DFT results

[r²SCAN+U] Li4FeSnO6 (space group C2): me* = 4.30 m_e
[r²SCAN] RbAu(IO3)4 (space group C2): average phonon frequency of the Rb atoms = 80 cm-1, average phonon frequency of the Au atoms = 150 cm-1, average phonon frequency of the I atoms = 187 cm-1, average phonon frequency of the O atoms = 413 cm-1
[PET-OMat-S (machine-learned potential)] cubic RuIr2Ge (space group Fm-3m, No. 225): E_f = 0.37 eV per atom
[r²SCAN] orthorhombic Zn3As2O6 (zinc orthoarsenite) (space group Pbam, No. 55), temperature: 300 K: cubic anharmonicity of the forces at classical thermal amplitudes as a percentage of the harmonic term = 17, percent of heat-carrying phonon scattering due to four-phonon processes = 25, coherence contribution to lattice thermal conductivity in percent = 19
[GGA-PBEsol] SrGd2O4 (space group Pnma): static dielectric constant = 24.2
[r²SCAN with HSE06 band edges] tetragonal sodium borohydride (space group P42/nmc, No. 137), Cu interstitial (Cu_i) (remark: further charges may be stable): number of unpaired electrons (q = +3) = 0.00, number of unpaired electrons (q = +2) = 1, number of unpaired electrons (q = +1) = 0.00, number of unpaired electrons (q = -1) = 0.00
[r²SCAN] orthorhombic TaTe3 (space group Cmcm, No. 63): square root of the mean-square Fermi velocity = 0.49 ×10⁶ m/s, ħω_ln = 10 meV, λ-weighted rms phonon frequency √⟨ω²⟩ = 13 meV, λ⟨ω²⟩ = 82 meV², energy below which phonons contribute 50% of the EPC constant λ = 11 meV, maximum phonon energy = 23 meV
[SevenNet-l3i5 (machine-learned potential)] tetragonal LuZrTaO6 (space group P42nm, No. 102): C44 = 77.74 GPa, Poisson's ratio from the Hill-averaged bulk and shear moduli = 0.310